Simulation summary

orthorhombic TiMgLi<sub>2</sub>O<sub>4</sub> (Imm2, #44) by r²SCAN+U → unit cell volume (Z = 2) 142.2 Å³, volume per atom 8.890 Å³
rhombohedral AlBe<sub>2</sub>LiO<sub>4</sub> (R3m, #160) by DFT (r2SCAN) → cell volume V (hexagonal axes) 178.6 Å³, number of formula units Z 3, volume per atom 7.440 Å³
monoclinic UK<sub>2</sub>TeO<sub>7</sub> (P2<sub>1</sub>/c, #14) by r²SCAN+rVV10 → unit cell volume 674.5 Å³, number of formula units Z 4, volume per atom 15.33 Å³
rhombohedral Sn<sub>2</sub>Pb<sub>5</sub>Se<sub>2</sub>Te<sub>5</sub> (R3m, #160) by DFT (PBEsol) → unit cell volume (hexagonal axes, 42 atoms) 1313 Å³
rhombohedral VAg<sub>3</sub>Sc<sub>3</sub>Se<sub>8</sub> (R-3m, #166) by HISS (remark: doubtful) → unit cell volume (hexagonal axes, Z = 3) 1026 Å³
cubic CuPd<sub>2</sub>In (Fm-3m, #225) by MS0 → cell volume 240.2 Å³, number of atoms in the cell 16
trigonal TaBaTeO<sub>6</sub> (P-31c, #163) by DFT (r2SCAN) → unit cell volume 291.1 Å³, number of formula units Z 2
Ta3Mo8 (C2/m) by PET-MAD-S 1.6 (machine-learned potential) → unit cell volume (22 atoms) 358.1 Å³
Ge3S2Se (Immm) by DFT (PBEsol) → volume of the conventional unit cell 238.3 Å³, number of formula units Z 2
orthorhombic Ga<sub>2</sub>HgZnBa (Imm2, #44) by PET-OMAD-S (machine-learned potential) → cell volume V 228.0 Å³, number of atoms in the cell 10, volume per atom 22.80 Å³
orthorhombic AlRh<sub>3</sub> (Pmmn, #59) by DFT (PBEsol) → unit cell volume (Z = 2) 109.3 Å³, volume per atom 13.66 Å³
rhombohedral VSnO<sub>2</sub> (R-3m, #166) by DFT (r2SCAN) → unit cell volume (hexagonal axes, 12 atoms) 162.4 Å³
MgGa7 (Fm-3m) by DFT (r2SCAN) → unit cell volume (Z = 4) 572.5 Å³
ZnMoO4 (P-1) by DFT (r2SCAN) → cell volume 517.3 Å³, number of atoms in the cell 36
B2NAs (P-4m2) by PET-OMAD-S (machine-learned potential) → cell volume V (4 atoms) 38.05 Å³, volume per atom 9.512 Å³
tetragonal In<sub>3</sub>AuTa<sub>4</sub> (P4/mmm, #123) by SevenNet-l3i5 (machine-learned potential) → unit cell volume 150.3 Å³, number of formula units Z 1
monoclinic Al<sub>5</sub>CuPt<sub>2</sub> (Pm, #6) by BEEF-vdW → unit cell volume (Z = 1) 121.0 Å³, volume per atom 15.12 Å³
monoclinic Cu<sub>2</sub>KH<sub>3</sub>S<sub>2</sub>O<sub>10</sub> (C2/m, #12) by DFT (r2SCAN) → volume of the unit cell 380.2 Å³, number of formula units Z 2
Na2InBiI6 (R3) by r²SCAN+D3(BJ) → unit cell volume (hexagonal axes) 1218 Å³, number of formula units Z 3, volume per atom 40.60 Å³
trigonal GaSiS<sub>3</sub> (P-31m, #162) by r²SCAN+rVV10 → cell volume V (Z = 2) 199.4 Å³, volume per atom 19.94 Å³
monoclinic Au<sub>2</sub>CaSrBa (C2/m, #12) by DFT (r2SCAN) → unit-cell volume 716.0 Å³, number of atoms in the cell 20
tetragonal Fe<sub>2</sub>Sr<sub>2</sub>O<sub>5</sub> (I4/mmm, #139) by r²SCAN+rVV10 → unit cell volume (Z = 2) 235.6 Å³, volume per atom 13.09 Å³
W7Ta (P-4m2) by GFN1-xTB (tight binding) → volume of the unit cell (8 atoms) 138.3 Å³
tetragonal ordered PbSe<sub>0.5</sub>Te<sub>0.5</sub> (I4<sub>1</sub>/amd, #141) by optB88-vdW → unit cell volume (16 atoms) 519.8 Å³
tetragonal Hg<sub>2</sub>CsI<sub>5</sub> (I4/mcm, #140) by r²SCAN+rVV10 → unit cell volume (Z = 4) 1452 Å³, volume per atom 45.36 Å³
orthorhombic InAl<sub>4</sub>P<sub>3</sub>Se<sub>3</sub> (Pmm2, #25) by DFT (PBEsol) → conventional cell volume (11 atoms) 256.4 Å³
hexagonal Sn<sub>3</sub>Zr<sub>2</sub>Y<sub>3</sub>Si (P6<sub>3</sub>/mcm, #193) by DFT (r2SCAN) → conventional cell volume (18 atoms) 436.3 Å³
orthorhombic AlCuAgPt (Pmmm, #47) by DFT (r2SCAN) → cell volume V (Z = 1) 57.61 Å³
tetragonal Ni<sub>4</sub>Hf<sub>3</sub> (I4/mmm, #139) by BEEF-vdW → unit cell volume (14 atoms) 217.4 Å³
rhombohedral Sn<sub>2</sub>ZnMgO<sub>6</sub> (R3, #146) by SevenNet-0 (machine-learned potential) → conventional cell volume (hexagonal axes) 354.8 Å³, number of atoms in the cell 30
tetragonal GaAuSc<sub>2</sub> (P4/mmm, #123) by DFT (r2SCAN) → unit-cell volume 76.52 Å³, number of formula units Z 1
tetragonal Ni<sub>4</sub>Nb<sub>2</sub>TaHfSi<sub>8</sub> (I4mm, #107) by hybrid DFT (HSE06) (remark: doubtful) → unit-cell volume 444.0 Å³, number of formula units Z 2